{"compound": "magnesium titanium oxide (Mg6TiO8)", "space_group": "Fm-3m", "method": "DFT (r2SCAN)", "heat capacity at constant volume (50 K) [J/(mol K)]": 10, "heat capacity at constant volume (100 K) [J/(mol K)]": 68, "heat capacity at constant volume (200 K) [J/(mol K)]": 202, "heat capacity at constant volume (298 K) [J/(mol K)]": 274, "heat capacity at constant volume (600 K) [J/(mol K)]": 345, "heat capacity at constant volume (1000 K) [J/(mol K)]": 363}
{"compound": "niobium gold tin boride (Nb4AuSnB2)", "space_group": "P-6m2", "method": "DFT (r2SCAN)", "E above hull [meV/atom]": 99, "cohesion energy [eV atom⁻¹]": 6.03, "Fermi-level density of states [per eV per atom]": 0.46, "bare linear specific-heat coefficient γb [mJ/(mol K²)]": 8.72, "density ρ [g cm⁻³]": 9.23, "heat of formation with spin-orbit effects included [eV atom⁻¹]": -0.440}
{"compound": "B19 MoRh", "space_group": "Pmma", "method": "DFT (r2SCAN)", "heat capacity at constant volume (50 K) [J/(mol K)]": 10.0, "heat capacity at constant volume (100 K) [J/(mol K)]": 30.2, "heat capacity at constant volume (200 K) [J/(mol K)]": 43.6, "heat capacity at constant volume (298 K) [J/(mol K)]": 46.8, "heat capacity at constant volume (600 K) [J/(mol K)]": 49.2, "heat capacity at constant volume (1000 K) [J/(mol K)]": 49.6}
{"compound": "Co-Ni-Ag compound CoNiAg", "space_group": "Imm2", "system": "in the CoNiCu lattice", "method": "PBEsol+DMFT", "Sommerfeld coefficient γ [mJ/(mol K²)]": 66.33}